Calculated properties

r2SCAN+rVV10 gives Rb3Dy3US8 (R-3m) a 4p orbital population per Rb atom (occupied states) of 6.0, a Rb 4p-band center vs. VBM (occupied states) of -11.42 eV, a 5d orbital population per Dy atom (occupied states) of 1.8, a 6d orbital population per U atom (occupied states) of 2.4, a 5f orbital population per U atom (occupied states) of 2.8 and a U 5f-band center vs. VBM (occupied states) of -0.88 eV.
DFT-r2SCAN gives Ga4Cu3La2Ge (No. 115) a 4s orbital population per Ga atom (occupied states) of 1.2, a band center ε_4s − EF of occupied Ga states of -6.39 eV, a 4p orbital population per Ga atom (occupied states) of 2.3, a band center ε_4p − EF of occupied Ga states of -2.81 eV, a 4s orbital population per Ge atom (occupied states) of 1.3 and a band center ε_4s − EF of occupied Ge states of -8.95 eV.
DFT-r2SCAN gives AlZn4Cu2 (No. 65) a 3d orbital population per Cu atom (occupied states) of 9.8, a band center ε_3d − EF of occupied Cu states of -3.80 eV, a 3d orbital population per Zn atom (occupied states) of 10, a band center ε_3d − EF of occupied Zn states of -8.16 eV, a 3p orbital population per Al atom (occupied states) of 2.9 and a band center ε_3p − EF of occupied Al states of -4.32 eV.
DFT-r2SCAN gives FeTa4Ge (No. 124) a 5d orbital population per Ta atom (occupied states) of 4.0, a band center ε_5d − EF of occupied Ta states of -2.26 eV, a 3d orbital population per Fe atom (occupied states) of 6.8, a band center ε_3d − EF of occupied Fe states of -2.50 eV, a 4s orbital population per Ge atom (occupied states) of 1.2 and a band center ε_4s − EF of occupied Ge states of -9.91 eV.